Calculated properties

According to r²SCAN+D3(BJ), ordered BaGa0.5Al0.5 (R3m) (remark: doubtful) has a density of states N(E) averaged over approximately E_F ± 0.2 eV of 0.465 states/eV per atom and a ⟨v_F⟩ of 2.603 10⁵ m/s.